Ni1 Pu1 Rb1 Se3 (P2_1/m, no. 11)
functional: r2SCAN+rVV10
cell volume (Z = 2): 344.8 Å³
volume per atom: 28.73 Å³

As2 Ge1 Mg1 (Pna2_1, no. 33)
functional: r2SCAN+D3(BJ)
cell volume (Z = 4): 389.4 Å³

Cr1 V4 (I4/m, no. 87)
functional: PBEsol
cell volume (Z = 2): 125.4 Å³

Mg2 S4 Se1 Zn3 (I-4m2, no. 119)
functional: r2SCAN
cell volume: 427.8 Å³
number of formula units Z: 2

Ag1 Au1 Cu1 Sn1 (P3m1, no. 156)
functional: r2SCAN
cell volume (4 atoms): 78.75 Å³
volume per atom: 19.69 Å³

wurtzite AlAs (P6_3mc, no. 186)
functional: GFN1-xTB (tight binding)
cell volume (Z = 2): 86.75 Å³

In1 S6 Sc3 (R3, no. 146)
functional: r2SCAN
cell volume (hexagonal axes, 30 atoms): 644.1 Å³

Ba2 Cl1 P1 (R-3m, no. 166)
functional: revPBE+D3(BJ)
cell volume (hexagonal axes): 418.4 Å³
number of atoms in the cell: 12
volume per atom: 34.86 Å³